DFT results

LDA predicts that NiB4 in R-3m has a cell volume (hexagonal axes) of 105.4 Å³ and a number of formula units Z of 3. GFN1-xTB (tight binding) gives gallium phosphide (GaP) in P-6m2 a cell volume of 38.96 Å³ and a number of formula units Z of 1. HSE06 gives wurtzite cadmium oxide in P63mc a cell volume of 65.24 Å³ and a number of atoms in the cell of 4. PBEsol predicts that Tm2OsTe in P63/mmc has a cell volume (Z = 2) of 197.0 Å³ and a volume per atom of 24.62 Å³. optB86b-vdW gives BeSiP2 in I-42d a cell volume of 267.4 Å³ and a number of formula units Z of 4. r2SCAN gives Rh2InAs in P21/c a cell volume (Z = 4) of 271.7 Å³ and a volume per atom of 16.98 Å³. PBEsol gives ordered Hf0.5Ti2.5Ge2 in P4/m a cell volume (10 atoms) of 160.8 Å³. PBEsol predicts that LiAg7 in Fm-3m has a cell volume of 524.7 Å³ and a number of atoms in the cell of 32. r²SCAN+rVV10 predicts that protactinium tetraiodide (PaI4) in C2/c has a cell volume (20 atoms) of 900.4 Å³ and a volume per atom of 45.02 Å³. PET-MAD-S 1.6 (machine-learned potential) gives Ta5Sn3 in I4/mcm a cell volume (32 atoms) of 611.2 Å³. HSE06 predicts that Pb3Zn2S2Te3 in Cm has a cell volume (Z = 2) of 637.8 Å³ and a volume per atom of 31.89 Å³. r²SCAN+D3(BJ) gives lanthanum arsenate (LaAsO4) in I41/amd a cell volume (24 atoms) of 356.7 Å³ and a volume per atom of 14.86 Å³.